Simulation summary

At the DFT-LDA level, hexagonal diamond tin shows a unit cell volume of 137.1 Å³, a number of atoms in the cell of 4 and a volume per atom of 34.29 Å³.
At the r2SCAN meta-GGA level, Mg5SSe4 (R3m) shows a volume of the unit cell (hexagonal axes) of 766.2 Å³ and a number of atoms in the cell of 30.
According to GGA-PBEsol, As2Ni5Sn (Immm) has a conventional cell volume (Z = 2) of 211.9 Å³.
At the r2SCAN meta-GGA level, Ba2MnIF5 (Immm) shows a unit cell volume (18 atoms) of 361.1 Å³.
At the GGA-PBEsol level, NbSe5Ta (Pmm2) shows a unit cell volume of 432.0 Å³ and a number of formula units Z of 2.
According to MACE-MPA-0 (machine-learned potential), rutile zinc difluoride (P42/mnm) has a cell volume (Z = 2) of 73.67 Å³.
According to r2SCAN meta-GGA, Cu2HgSe3SnTe (Cm) has a cell volume of 416.4 Å³ and a number of atoms in the cell of 16.
At the r2SCAN meta-GGA level, Ga2SrZn2 (I4/mmm) shows a unit cell volume (10 atoms) of 201.2 Å³.
According to AM05, CaNiCu2 (R3m) has a unit cell volume (hexagonal axes, Z = 3) of 205.8 Å³.
At the PET-OMAD-S (machine-learned potential) level, Br4Cl2In2Pd (I4/mmm) shows a conventional cell volume of 476.0 Å³ and a number of atoms in the cell of 18.
According to r2SCAN meta-GGA, BaCa6O(PO4)4 (R-3m) has a unit cell volume (hexagonal axes) of 1090 Å³ and a number of formula units Z of 3.
According to r²SCAN+rVV10, GeIn12Se35Si12 (Cm) has a unit cell volume (120 atoms) of 2996 Å³ and a volume per atom of 24.97 Å³.
According to r2SCAN meta-GGA, Al2LiPt (Fm-3m) has a unit cell volume (Z = 4) of 221.1 Å³.
According to HISS, CuInMgRh (Pmmm) has a volume of the unit cell (4 atoms) of 62.60 Å³.
At the PET-OMat-S (machine-learned potential) level, Pb4SSe4Sr (Immm) shows a unit cell volume of 594.4 Å³ and a number of formula units Z of 2.
According to PET-OMat-S (machine-learned potential), Co2NiSi6 (P-3m1) has a unit cell volume of 116.0 Å³ and a number of atoms in the cell of 9.
At the rVV10 level, Ta3Te2 (I4/mmm) shows a unit cell volume (Z = 2) of 232.1 Å³.
According to r²SCAN+rVV10, Mg2O6TeTi (R-3) has a cell volume V (hexagonal axes) of 742.2 Å³ and a number of atoms in the cell of 60.
At the r2SCAN meta-GGA level, HfNSc (P3m1) shows a conventional cell volume (3 atoms) of 47.30 Å³.
At the DFT-LDA level, cubic strontium fluoride shows a unit cell volume (Z = 4) of 181.7 Å³.
According to r2SCAN meta-GGA, Ag2SnTe4Zn (I-42m) has a unit-cell volume of 515.1 Å³ and a number of formula units Z of 2.
According to r2SCAN meta-GGA, Cd9Mg2Sr (I41/amd) has a unit-cell volume of 1104 Å³, a number of atoms in the cell of 48 and a volume per atom of 23.01 Å³.
At the PET-OMAD-S (machine-learned potential) level, ordered Pb2SnSe0.5S0.5Te2 (C2) shows a conventional cell volume (24 atoms) of 731.1 Å³ and a volume per atom of 30.46 Å³.
According to rVV10, HfTaS2Se2 (P2/m) has a unit cell volume (Z = 1) of 136.0 Å³.
At the r2SCAN meta-GGA level, C4Ta3Tm (Cmmm) shows a unit-cell volume of 189.0 Å³ and a number of formula units Z of 2.
At the GGA-PBEsol level, CuNiY (Pmma) shows a unit cell volume (6 atoms) of 103.2 Å³ and a volume per atom of 17.20 Å³.
At the r2SCAN meta-GGA level, B2CsO6Ta (Pmn21) shows a unit cell volume of 292.4 Å³ and a number of atoms in the cell of 20.
According to GGA-PBEsol, Hf2O8SiW (Pm) has a unit cell volume (12 atoms) of 131.2 Å³.
According to MACE-MPA-0 (machine-learned potential), CdO6Zn5 (Cm) has a cell volume V (24 atoms) of 314.3 Å³.
At the SevenNet-0 (machine-learned potential) level, Ir6NiPt (P4/nmm) shows a volume of the unit cell (16 atoms) of 228.8 Å³.
According to r2SCAN meta-GGA, In4Pt5Sc2 (P4/mmm) has a conventional cell volume (Z = 1) of 207.9 Å³.
According to r²SCAN+rVV10, Ta3O7F (Amm2) has a conventional cell volume (Z = 2) of 312.6 Å³.